Calculations on 1T-chromium disulfide with r2SCAN yield a total spin moment per formula unit of 2.14 μB.

With r2SCAN, we obtain for cubic IrBe (Pm-3m, No. 221) a total spin moment per formula unit of 0.00 μB.

With r2SCAN, we obtain for Sc2GeTe (P4/nmm) a total spin moment per formula unit of 0.00 μB.

Calculations on orthorhombic rhenium(IV) oxide (ReO2) (Pbcn, No. 60) with LDA yield a total spin moment per formula unit of 0.00 μB.

Calculations on pyrite-type rhodium diselenide with vdW-DF3-opt2 yield a total spin moment per formula unit of 0.00 μB.

Calculations on CoPt2Ni (C2/m) with PBEsol (remark: another spin order may be lower) yield a total spin moment per formula unit of 3.42 μB.

With r2SCAN, we obtain for orthorhombic TaCo3B2 (Imma, No. 74) a total spin moment per formula unit of 0.00 μB.

Calculations on orthorhombic Na2CoAlO4 (Imma, No. 74) with r2SCAN yield a total spin moment per formula unit of 0.00 μB.

Calculations on Ti5CN4 (R-3m) with r2SCAN+rVV10 yield a total spin moment per formula unit of 0.00 μB.

Calculations on NaZn6Al17Te32 (P-4) with HSE06 yield a total spin moment per formula unit of 0.00 μB.

With r2SCAN+rVV10, we obtain for ReH2Br6 (P21/c) a total spin moment per formula unit of 0.00 μB.

Calculations on monoclinic Y6CrIn2N3 (C2/m, No. 12) with HSE06 (remark: another spin order may be lower) yield a total spin moment per formula unit of 5.20 μB.

With r2SCAN, we obtain for hexagonal BaRu2O5 (P6_3mc, No. 186) a total spin moment per formula unit of 0.00 μB.

With r2SCAN, we obtain for cubic Ti3Fe9Si4 (Pm-3m, No. 221) a total spin moment per formula unit of 4.0 μB.

With r2SCAN, we obtain for BaRu2B2 (I4/mmm) a total spin moment per formula unit of 0.00 μB.

Calculations on TiNiSi-type MnNiSi with r2SCAN yield a total spin moment per formula unit of 3.05 μB.